Simulation summary

Crystal	Space group	Case	Method	Remark	Result
CaLaNiCu	Amm2	under uniaxial strain of -4.5% in the [001] direction	r2SCAN	-	lowest zone-center optical phonon frequency (negative if imaginary) 76.72 cm-1
Ca$_5$VO$_6$	C2/m	-	r2SCAN+U	-	root mean square displacement (RMSD) of Ca along the crystallographic a axis at 298 K 0.068 Å; b-axis RMS displacement of Ca at 298 K 0.068 Å; r.m.s. amplitude of thermal vibration of Ca along the c-axis at T = 298 K 0.069 Å; root mean square displacement (RMSD) of V along the crystallographic a axis at 298 K 0.067 Å; b-axis RMS displacement of V at 298 K 0.068 Å; r.m.s. amplitude of thermal vibration of V along the c-axis at T = 298 K 0.067 Å
ScPd$_3$In$_2$	P$\bar{3}$m1	-	r2SCAN	-	scandium 3d density of states at the Fermi energy per eV per scandium atom 0.65; palladium 4d density of states at the Fermi energy per eV per palladium atom 0.22; indium 5s density of states at the Fermi energy per eV per indium atom 0.062; indium 5p density of states at the Fermi energy per eV per indium atom 0.43
tetragonal Pb$_2$ZrTiO$_6$(110) [perovskite (100)] on a tetragonal XeF$_2$(101) substrate	-	-	r2SCAN+rVV10 with HSE06 band edges	-	VBM of Pb$_2$ZrTiO$_6$ relative to XeF$_2$ 2.81 eV
SmMgTl	P$\bar{6}$2m	hole-type charge carriers	r2SCAN+SOC	The undoped crystal's own electrons and holes change the coefficient by 10 μV/K or more up to 10²⁰ per cm³ at 300 K, up to 10²⁰ at 600 K and up to 10²¹ at 900 K, and the second set's often at heavier doping and lower temperature too. Those values, of which some even have their sign reversed, hang on the overlap, and on giving electrons and holes the same relaxation time. r2SCAN can close a real gap. In the DFT code and without spin-orbit coupling, HSE06 gives these bands no gap	Seebeck coefficient (1e+18 cm⁻³ doping, 600 K) -35 μV/K; Seebeck coefficient (1e+19 cm⁻³ doping, 600 K) -34 μV/K; Seebeck coefficient (1e+20 cm⁻³ doping, 600 K) -16 μV/K; Seebeck coefficient (1e+21 cm⁻³ doping, 600 K) 54 μV/K
Sb$_3$AsTe$_6$	P2$_1$/m	-	r2SCAN+rVV10	-	calculated bandgap energy 0.17 eV
Hf$_4$CN$_3$	Pm$\bar{3}$m	-	r2SCAN	-	electrical resistivity at 300 K 15.0 μΩ-cm
orthorhombic zinc silicon nitride	-	temperature: 300, grain: 20	Boltzmann equation in r2SCAN	-	directionally averaged lattice thermal conductivity κ$_L$ at 300 K from the r2SCAN phonon BTE 55.66 W m⁻¹ K⁻¹; lattice thermal conductivity along the least conductive direction at 300 K (BTE, r2SCAN) 50.95 W m⁻¹ K⁻¹; anisotropy factor κ$_{lat}$(max)/κ$_{lat}$(min) at T = 300 K from the BTE with the r2SCAN meta-GGA 1.18; mean relative phonon linewidth at 300 K (BTE, r2SCAN) 0.76 %; wave-like tunneling fraction of the lattice thermal conductivity at 300 K from the Boltzmann transport equation with r2SCAN 0.40 %; average lattice thermal conductivity at 300 K for a grain size of 20 nm (r2SCAN) 4.8 W m⁻¹ K⁻¹
TiSi2C3	P63mc	-	PBEsol	-	lowest zone-center optical phonon frequency (negative if imaginary) 49.45 cm-1; one-third of the trace of the high-frequency dielectric tensor 11.40; lattice thermal conductivity (κ$_{xx}$ + κ$_{yy}$ + κ$_{zz}$)/3 at 300 K 114.3 W m⁻¹ K⁻¹; phonon thermal conductivity perpendicular to the c-axis at 300 K 148.3 W m⁻¹ K⁻¹; lattice contribution to the c-axis thermal conductivity at 300 K 46.33 W m⁻¹ K⁻¹; isotopically pure lattice thermal conductivity κ$_{pure}$ at 300 K, averaged over x, y and z 128.4 W m⁻¹ K⁻¹
Nb$_2$RuCu$_3$	P6$_3$/mmc	-	PBEsol	-	lowest zone-center optical phonon frequency (negative if imaginary) 79.83 cm-1
Sc$_3$Pd$_2$Al$_9$	Immm	-	r2SCAN	-	mean Bader effective charge Q$_B$ of Sc 1.46 e; mean Bader effective charge Q$_B$ of Pd -2.57 e; mean Bader effective charge Q$_B$ of Al 0.08 e
TaNbSe	Imma	-	HSE06+D3(BJ)	-	calculated bandgap energy 0.00 eV
CsAuTe	-	(001) film, about 14 Å thick, with Rb for the outermost Cs	PBEsol	-	average nearest-neighbor distance 2.962 Å; geometric thickness (center to center of the outermost atoms) 11.59 Å; distance from a substituted site to the nearest host atom in the film 3.609 Å
SrNi$_2$Bi$_2$	I4/mmm	-	r2SCAN	-	density of states at the Fermi energy including spin-orbit interaction 0.52 per eV per atom
amorphous Ga55Zn45 oxide	-	-	r2SCAN with HSE06's shift	a learned potential made the glass	optical constant n at 633 nm 1.945
half-Heusler HfIrBi	F$\bar{4}$3m	-	r2SCAN	-	bulk modulus divided by modulus of rigidity 2.41; longitudinal sound velocity v$_L$ 4.01 km s⁻¹; sound velocity v$_T$ (shear mode) 2.07 km s⁻¹; Debye sound velocity v$_D$ 2.32 km s⁻¹; Debye temperature T$_D$ 246 K; κ$_{min}$ 0.58 W m⁻¹ K⁻¹
LaMnSbO$_6$	P312	-	Boltzmann equation in r2SCAN	without scattering by spins	anisotropy factor κ$_{lat}$(max)/κ$_{lat}$(min) at T = 300 K from the BTE with the r2SCAN meta-GGA 1.28; lattice thermal conductivity along the least conductive direction at 300 K (BTE, r2SCAN) 7.04 W m⁻¹ K⁻¹; Tr(κ$_L$)/3 (r2SCAN, T = 300 K) 8.34 W m⁻¹ K⁻¹
IrRhZnAl	F$\bar{4}$3m	(110) plane strained biaxially by -1.6%	HSE06	-	average volume per atom 13.0 Å³/atom
Sr3Cu2O4F2	I4/mmm	-	r2SCAN	-	elastic shear modulus 47.6 GPa; modulus of elasticity 124 GPa; Poisson ratio (ν) 0.31; D$_{calc}$ 5.40 g/cm^3; K 105 GPa; A^U 1.6
Bi$_2$NiRhO$_6$	P2$_1$/c	-	r2SCAN+U	-	nickel site moment 1.65 μ_B; rhodium site moment -0.29 μ_B
IrSbTe	P2$_1$3	-	HSE06+SOC	-	thermoelectric power of the undoped crystal at 600 K with density-of-states scattering -47 μV/K; thermoelectric power of the undoped crystal at 900 K with density-of-states scattering -108 μV/K
CoAuS$_2$	R$\bar{3}$m	-	r2SCAN	-	first-order pressure coefficient of the electronic gap -10.6 meV/GPa; calculated band gap volume deformation potential 1.16 eV; calculated a$_V$ (lowest direct gap) -0.37 eV; K 110 GPa
Ac$_2$IrBr	R$\bar{3}$m	-	r2SCAN+rVV10	-	density of states at the Fermi energy including spin-orbit interaction 0.26 per eV per atom
GaIn3P3Sb	Cm	-	PET-OMat-S (machine-learned potential)	-	average volume per atom 27.3 Å³/atom
I-4m2 KGa3(110) on Pnma MgB4(100)	-	-	r2SCAN+rVV10 with HSE06 band edges	-	VBM of KGa$_3$ relative to MgB$_4$ -0.71 eV; CBM of KGa$_3$ relative to MgB$_4$ -0.86 eV
Ti$_{0.5}$Ta$_{0.5}$C	Fm$\bar{3}$m	substitutionally disordered alloy	r2SCAN	-	formation energy from the elements -0.90 eV/atom
4H SiC(0001)B on P63/mmc MoTe2(0001), fit 2	-	-	r2SCAN+rVV10 with HSE06 band edges	-	VBM of SiC relative to MoTe$_2$ 0.00818 eV; CBM of SiC relative to MoTe$_2$ 1.94 eV
tantalum carbide	P6$_3$/mmc	-	G0W0 from r2SCAN	-	G0W0 electron lifetime at 2 eV 10.9 fs; electron inelastic mean free path λ at 2 eV in the G0W0 approximation 6.1 nm; electron inelastic mean free path λ at 5 eV in the G0W0 approximation 1.1 nm; G0W0 hole lifetime at 2 eV 10.6 fs; G0W0 hole inelastic mean free path at 2 eV 6.0 nm
NpMo$_2$O$_6$	P4$_2$/mnm	-	r2SCAN+U	-	formation energy from the elements -2.48 eV/atom
GaB$_2$N$_2$P	Fmm2	-	rev-vdW-DF2	-	average volume per atom 11.9 Å³/atom
B2 TmCd	-	-	r2SCAN	-	thulium 5d density of states at the Fermi energy per eV per thulium atom 1.06; cadmium 4d density of states at the Fermi energy per eV per cadmium atom 0.020
ordered Mg$_{0.25}$Cd$_{0.25}$Hg$_{0.25}$Zn$_{0.25}$S	I$\bar{4}$	-	WC	-	calculated bandgap energy 1.26 eV